crystal	space group	method	result
Fm-3m Ir(100) on I41/a BaWO4(001)	-	r2SCAN+rVV10	shortest distance across 2.07 Å; interface dipole 1.79 eV
Sr2AgAu3Sb4	P-4m2	r2SCAN+rVV10	electrons per atom (filled shells, Ag 4d) 9.9; band centre from the Fermi level (filled shells, Ag 4d) -5.16 eV; electrons per atom (filled shells, Au 5d) 9.7; band centre from the Fermi level (filled shells, Au 5d) -5.13 eV; electrons per atom (filled shells, Sb 5s) 1.8; band centre from the Fermi level (filled shells, Sb 5s) -9.67 eV